Computed values

La₂Pd₃Zn₄In [#115] by r2SCAN meta-GGA (remark: metallic, and in good metals electrons carry most of the heat) -> B/G 5.14, vl 3.76 km/s, shear sound velocity 1.48 km/s, mean sound speed 1.68 km/s, Debye temperature 184 K, minimum phonon thermal conductivity 0.51 W/(m K)
lutetium polonide [#225] by r2SCAN+rVV10 -> mean Bader atomic volume of lutetium 17.6 Å3, mean Bader atomic volume of polonium 41.2 Å3
Zn3BeTe4 [P-43m], Cr on Zn's site by r2SCAN+rVV10 with HSE06 band edges -> emission bandwidth at 300 K for electron capture by a center of charge 0 0.21 eV
(0001)-oriented La₅Sb₃Br surface [#193], half a layer of La₂Br termination above La₃Sb₃ by r2SCAN+rVV10 -> surface relaxation Δz of the outer La atoms (relative to the slab center, outward positive) -0.19 Å, surface relaxation Δz of the outer Br atoms (relative to the slab center, outward positive) 0.12 Å